HSE06 predicts that intermetallic Zr$_3$Rh$_2$PdAl$_3$ (P$\bar{6}$2m) (remark: doubtful: it includes the strain energy of another functional's geometry) has an E$_{form}$ of -1.00 eV per atom.

BEEF-vdW gives substitutional Zr on the La site (14-fold site) in intermetallic La$_2$In$_3$Al (Fmmm) (1 out of 12) a density of states within about 0.4 eV of the Fermi energy of 0.588 states/eV per atom.

TM gives intermetallic ZrNi$_6$Al (P4/mmm) (16 GPa) an atomic volume of 11.0 Å³ per atom.

mTASK gives BaAg$_2$SiTe$_4$ (I222) an electron band mass of 0.38 mₑ.

HSE06 gives barium strontium zirconium oxide (BaSrZr$_2$O$_6$) (Imm2) (at the lattice parameters of BaSrPb$_2$O$_6$) a lowest zone-center optical phonon frequency (negative if imaginary) of -32.85 cm-1.

HSE06 predicts that lead zinc oxide (PbZn$_2$O$_4$) (Imma) has an atomic volume of 12.3 Å³ per atom.

r²SCAN predicts that the 57Fe Mössbauer spectrum of magnesium iron cobalt phosphide (MgFeCoP$_2$) (I$\bar{4}$m2) has an iron isomer shift referenced to α-Fe foil of 0.20 mm/s, a quadrupole splitting ΔE$_Q$ of Fe of -0.53 mm/s, a main component V$_{zz}$ of the EFG tensor at Fe of -3.16 ×10²¹ V/m² and a Fe quadrupolar asymmetry parameter η$_Q$ of 0.00.

r²SCAN predicts that intermetallic Y$_3$Sc$_5$ (Pmm2) (remark: metallic, and in good metals electrons carry most of the heat) has a K/G of 1.59, a speed of longitudinal sound waves of 4.95 km s⁻¹, a transverse sound velocity of 2.89 km s⁻¹, an average speed of sound of 3.21 km s⁻¹, a Debye characteristic temperature of 314 K and a theoretical minimum κ$_L$ of 0.65 W/(m·K).

r²SCAN+rVV10 gives cubic Y$_2$O$_3$(110) on cubic Lu$_2$O$_3$(110) a W$_{sep}$ of 3.35 J/m2, a minimum interfacial distance of 2.19 angstrom and an interface dipole (ID) of -0.676 eV.

r²SCAN predicts that Mg3RuIr2Sn3 (P-62m) has a main component V$_{zz}$ of the EFG tensor at Mg of -0.97 ×10²¹ V/m², a Mg quadrupolar asymmetry parameter η$_Q$ of 0.03, a modulus of the magnesium nuclear quadrupole coupling e²Qq/h of 4.69 MHz, a highest-frequency Mg NQR line of 1.41 MHz, a main component V$_{zz}$ of the EFG tensor at Ru of 9.29 ×10²¹ V/m² and a Ru quadrupolar asymmetry parameter η$_Q$ of 0.00.

LDA predicts that half-Heusler HfRhSb (F-43m) has a lowest zone-center optical phonon frequency (negative if imaginary) of 165.6 cm-1, an ε$_∞$ (isotropic average) of 15.56, a long-wavelength index of refraction (isotropic average) of 3.945 and a refractive index difference n$_e$ − n$_o$ of 0.000.

r²SCAN predicts that Mo7Si (Pm-3) has a ρ of 9.50 g cm⁻³, an E$_{hull}$ (compound itself excluded from the hull) of 116 meV/atom, an atomization energy per atom of 5.56 eV per atom and an electronic density of states at the Fermi level N(E$_F$) of 0.76 per eV per atom.

r²SCAN+U gives magnesium zinc cobalt oxide (Mg$_6$ZnCoO$_8$) (P4/mmm) an average net Bader charge per Mg atom of 1.75 e, an average net Bader charge per Zn atom of 1.30 e, an average net Bader charge per Co atom of 1.32 e and an average net Bader charge per O atom of -1.64 e.

r²SCAN+rVV10 predicts that cubic SnTe(100) on hexagonal AlN(10$\bar{1}$0) has a W$_{sep}$ of 1.02 J/m2, a minimum interfacial distance of 2.24 angstrom and an interface dipole (ID) of 0.02 eV.

r²SCAN+DMFT at 600 K with a fixed double counting gives intermetallic CoOs$_3$ (P$\bar{6}$m2) (double counting: fixed, kelvin: 600) a magnetic-ion character at the poorer band edge in DMFT, set to 0 if gapless or if a wide band determines the gap of 0.00 %.

r²SCAN+rVV10 predicts that cubic ScS(100) on tetragonal Ba$_3$SiO$_5$(001) (remark: this method failed a lab check: work of separation) has a W$_{sep}$ of 0.968 J/m2.

r²SCAN predicts that LaMg4Pt (Pmma) has an interband ε$_2$ at 3 eV of 7.2 and an interband ε$_2$ at 5 eV of 4.6.

r²SCAN predicts that barium indium oxide (Ba$_2$In$_2$O$_5$) (C2/c) has a K$_0$ of 105 GPa.

r²SCAN predicts that strontium zinc aluminum germanide (Sr$_2$Zn$_4$AlGe$_3$) (P$\bar{4}$m2) has a G of 36.4 GPa, a Young's modulus of 91.9 GPa, a Poisson's ratio of 0.26, a ρ of 5.63 g cm⁻³ and a bulk modulus −V(∂P/∂V) of 64.6 GPa.

r²SCAN gives francium lutetium oxide (FrLuO$_2$) (P6$_3$/mmc) a formation energy relative to the convex hull of 63 meV/atom, a ρ of 9.67 g cm⁻³ and a DFT+SOC formation energy of -2.749 eV per atom.

r²SCAN+rVV10 gives LaWO5 (P-1) an E$_{form}$ of -2.82 eV per atom.

r²SCAN gives palladium telluride (Pd$_8$Te) (I4/mmm) a Fermi-level density of states of 0.99 per eV per atom.

r²SCAN predicts that molybdenum oxide (MoO$_3$) (Pc) (remark: signs depend on the cell's orientation) has a second-harmonic generation coefficient d33 of -28.6 pm/V, a second-harmonic generation coefficient d32 of -25.1 pm/V, a second-harmonic generation coefficient d13 of 21.6 pm/V, a second-harmonic generation coefficient d12 of 20.8 pm/V, a second-harmonic generation coefficient d31 of -10.4 pm/V and a second-harmonic generation coefficient d11 of 7.67 pm/V.

HSE06 predicts that platinum palladium telluride (PtPd$_2$Te$_6$) (P$\bar{3}$m1) has a density of states within about 0.4 eV of the Fermi energy of 0.365 states/eV per atom.

r²SCAN+rVV10 gives the FrPbCO$_3$F(11$\bar{2}$0) surface (P$\bar{6}$m2) (d$_{slab}$ = 8.1 Å) a surface IP of 5.72 eV.

r²SCAN gives lanthanum rhodium tin silicide (LaRh$_6$Sn$_3$Si) (P$\bar{6}$m2) a reflectivity (450 nm) of 51 %, a reflectivity (550 nm) of 52 %, a reflectivity (633 nm) of 53 % and a reflectivity (650 nm) of 54 %.

r²SCAN predicts that the Mn5Si3-type Y$_5$Si$_3$(10$\bar{1}$0) surface has a surface formation energy of 1.39 J/m2.

HSE06 gives B_Si at the NiSi(010)/Si(001) interface (at a coverage of 1.69 × 10¹⁴ atoms cm⁻²) (remark: an idealized interface; the same calculation in r2SCAN failed its lab check) an electron Schottky barrier height of 0.81 eV and a hole barrier height of 0.34 eV.

HSE06 gives Sr$_2$NpO$_2$N$_2$ (I4/mmm) a calculated bandgap energy of 1.79 eV.

r²SCAN gives CuGa$_2$AsSe$_2$ (I$\bar{4}$m2) a unit cell dimension a of 3.963 angstrom, a c of 16.93 angstrom, a ρ of 5.446 g cm⁻³, an average nearest-neighbour interatomic distance of 2.419 angstrom and an avg. distance from Se to its 4 NNs of 2.430 angstrom.

r²SCAN gives Zr$_5$GeSb$_3$ (P6$_3$/mcm) an electronic density of states N(E$_F$) with SO coupling of 0.50 per eV per atom.

r²SCAN gives SrIrPdGaSn (P4/nmm) a main component V$_{zz}$ of the EFG tensor at Sr of 2.76 ×10²¹ V/m², a Sr quadrupolar asymmetry parameter η$_Q$ of 0.00, a modulus of the strontium nuclear quadrupole coupling e²Qq/h of 20.4 MHz, a highest-frequency Sr NQR line of 3.39 MHz, a main component V$_{zz}$ of the EFG tensor at Pd of 8.20 ×10²¹ V/m² and a Pd quadrupolar asymmetry parameter η$_Q$ of 0.00.